First-principles data

Compound; Space group; System; Theory; Result
hexagonal Co6MgP4; P-6m2, No. 187; -; r²SCAN; "log moment slope with log volume 4.61; hydrostatic bulk modulus 209 GPa"
rhombohedral IrBi6O12; R-3, No. 148; -; PBEsol; bulk modulus 107 GPa
MnCoNiSn; F-43m; on the lattice of MnCoNiAl; PBEsol+DMFT; "largest lasting moment of a d shell in the paramagnet 3.278 μB; largest instantaneous moment of a d shell 3.474 μB"
monoclinic Au2Cu5Pd5; C2/m, No. 12; -; r²SCAN; "colour CIELAB (L*) 82; colour CIELAB (a*) 1; colour CIELAB (b*) 5; colour CIELAB (C*) 5"